Simulation summary

formula  symmetry  functional  result
Os$_{4}$PaSc$_{3}$  P4/mmm, No. 123  r²SCAN  shear modulus 75 GPa; modulus of elasticity 199 GPa
ScNbSi2  P2/c  r²SCAN  shear modulus 92.4 GPa; modulus of elasticity 230 GPa; Poisson's coefficient ν 0.24; mass per unit volume 4.93 g/cm^3; bulk modulus B 148 GPa; A^U 0.55
AuBe5-type HfNi$_{5}$  -  r²SCAN  shear modulus 101 GPa; modulus of elasticity 260 GPa
CsIr$_{8}$Sb$_{2}$Ti$_{2}$  P4/mmm, No. 123  r²SCAN  shear modulus 70 GPa; modulus of elasticity 168 GPa
Ni$_{4}$Si  I4/m, No. 87  r²SCAN  shear modulus 70 GPa; modulus of elasticity 191 GPa
Bi6ZnO4(AsO4)4  P1  r²SCAN  shear modulus 31.9 GPa; modulus of elasticity 80.9 GPa; Poisson's coefficient ν 0.27; mass per unit volume 7.27 g/cm^3; bulk modulus B 55.3 GPa; A^U 1.4
Cu3MnCr8Se16  R3m  r²SCAN  shear modulus 28.4 GPa; modulus of elasticity 76.0 GPa; Poisson's coefficient ν 0.34; mass per unit volume 5.61 g/cm^3; bulk modulus B 78.1 GPa; A^U 0.02
LaZrPd2  P4/mmm  r²SCAN  shear modulus 25.8 GPa; modulus of elasticity 71.1 GPa; Poisson's coefficient ν 0.38; mass per unit volume 8.54 g/cm^3; bulk modulus B 98.8 GPa; A^U 0.79
Fe$_{2}$PdZr$_{5}$  I4/mcm, No. 140  r²SCAN  shear modulus 26.6 GPa; modulus of elasticity 73.9 GPa; Poisson's coefficient ν 0.39; mass per unit volume 7.40 g/cm^3; bulk modulus B 110 GPa; A^U 0.11
C$_{6}$H$_{11}$N$_{7}$O$_{4}$  P-1, No. 2  r2SCAN+rVV10  shear modulus 10.5 GPa; modulus of elasticity 27.8 GPa; Poisson's coefficient ν 0.33; mass per unit volume 1.74 g/cm^3; bulk modulus B 21.2 GPa; A^U 8.4
AgBi$_{6}$Pt  R-3, No. 148  r2SCAN+rVV10  shear modulus 11.2 GPa; modulus of elasticity 31.1 GPa; Poisson's coefficient ν 0.39; mass per unit volume 11.4 g/cm^3; bulk modulus B 39.8 GPa; A^U 2.4
CuLa$_{2}$PtSi$_{4}$  Amm2, No. 38  r²SCAN  shear modulus 63.7 GPa; modulus of elasticity 160 GPa; Poisson's coefficient ν 0.26; mass per unit volume 7.00 g/cm^3; bulk modulus B 110 GPa; A^U 0.14
Cu$_{6}$Mn$_{9}$O$_{20}$  P-1, No. 2  r2SCAN+U  shear modulus 57 GPa; modulus of elasticity 152 GPa
L21 Co$_{2}$GaTa  -  r²SCAN  shear modulus 107 GPa; modulus of elasticity 276 GPa
Ga$_{4}$O$_{8}$Si  C2/m, No. 12  r²SCAN  shear modulus 89.3 GPa; modulus of elasticity 231 GPa; Poisson's coefficient ν 0.29; mass per unit volume 5.32 g/cm^3; bulk modulus B 176 GPa; A^U 0.61
6H-perovskite Ba$_{3}$Ir$_{2}$O$_{9}$Ti  -  r²SCAN  shear modulus 66.2 GPa; modulus of elasticity 173 GPa; Poisson's coefficient ν 0.31; mass per unit volume 8.16 g/cm^3; bulk modulus B 151 GPa; A^U 0.10
AgLaPdY  Amm2, No. 38  r²SCAN  shear modulus 20.0 GPa; modulus of elasticity 54.6 GPa; Poisson's coefficient ν 0.37; mass per unit volume 7.25 g/cm^3; bulk modulus B 67.1 GPa; A^U 0.27
Ho$_{3}$Tl  Pm-3m, No. 221  r²SCAN  shear modulus 31 GPa; modulus of elasticity 77 GPa
La3ZnN  Pm-3m  r²SCAN  shear modulus 37 GPa; modulus of elasticity 94 GPa
layered perovskite La$_{2}$Na$_{2}$O$_{10}$Ti$_{3}$  -  r²SCAN  shear modulus 67.4 GPa; modulus of elasticity 173 GPa; Poisson's coefficient ν 0.29; mass per unit volume 4.94 g/cm^3; bulk modulus B 132 GPa; A^U 0.62
Ag$_{2}$MgSn  P4/mmm, No. 123  r²SCAN  shear modulus 16.8 GPa; modulus of elasticity 46.7 GPa; Poisson's coefficient ν 0.39; mass per unit volume 7.55 g/cm^3; bulk modulus B 70.4 GPa; A^U 4.2
Co2Ni5  C2/m  r²SCAN  shear modulus 95 GPa; modulus of elasticity 249 GPa
LaP$_{2}$Rh$_{2}$  I4/mmm, No. 139  r²SCAN  shear modulus 73.1 GPa; modulus of elasticity 190 GPa; Poisson's coefficient ν 0.30; mass per unit volume 7.95 g/cm^3; bulk modulus B 161 GPa; A^U 0.02
C2H6N2S  P-1  r2SCAN+rVV10  shear modulus 5.6 GPa; modulus of elasticity 14.6 GPa; Poisson's coefficient ν 0.30; mass per unit volume 1.42 g/cm^3; bulk modulus B 11.5 GPa; A^U 3.5